Computed values

r2SCAN with HSE06 band edges predicts that Pt vacancy in TlPt2Se3 (space group P-3m1) (site 3e at 0.5 0 0) (remark: further charges may be stable) has a (+2/0) CTL above the VBM of 0.03 eV, a (+2/0) CTL below the CBM of 0.96 eV, a (0/-2) CTL above the VBM of 0.14 eV and a (0/-2) CTL below the CBM of 0.84 eV.

r²SCAN gives Yb4O4Se3 (space group C2/m) an ytterbium 5d density of states at the Fermi energy per eV per ytterbium atom of 0.047, an ytterbium 4f density of states at the Fermi energy per eV per ytterbium atom of 2.69, an oxygen 2p density of states at the Fermi energy per eV per oxygen atom of 0.099 and a selenium 4p density of states at the Fermi energy per eV per selenium atom of 0.41.

r2SCAN+rVV10 gives Na₃CdIn₃Cl₈ (space group R3̄m) an occupied Cl 3p band center relative to the valence band maximum of -2.47 eV.

r²SCAN predicts that Mg₃Ni₂₀B₆ (space group Fm3̄m) has a formation enthalpy of -0.29 eV/atom.

r²SCAN gives LiPuOTe (space group P4/nmm) a crystal binding energy relative to isolated atoms of 4.72 eV/atom, a crystallographic density Dx of 8.02 g/cc and a SOC-corrected formation energy of -2.224 eV/atom.

r²SCAN predicts that AgGa₂Al (space group R3m) has an EFG Vzz (Ag) of 0.35 ×10²¹ V/m², a ηQ(Ag) of 0.00, an EFG Vzz (Al) of -0.84 ×10²¹ V/m², a ηQ(Al) of 0.00, an Al quadrupolar coupling constant CQ (absolute value) of 2.96 MHz and a highest Al NQR frequency of 0.889 MHz.

r2SCAN+U predicts that Rb₃Y₃NpO₈ (space group R3̄m) has a Bader volume averaged over Rb sites of 24.9 Å^3, a Bader volume averaged over Y sites of 13.1 Å^3, a Bader volume averaged over Np sites of 16.6 Å^3 and a Bader volume averaged over O sites of 17.3 Å^3.

r2SCAN+rVV10 predicts that Sr₂MgBiP (space group Cmc2₁) has an energy above the convex hull of 68 meV per atom, a crystal binding energy relative to isolated atoms of 3.43 eV/atom, a crystallographic density Dx of 4.83 g/cc and a SOC-corrected formation energy of -1.055 eV/atom.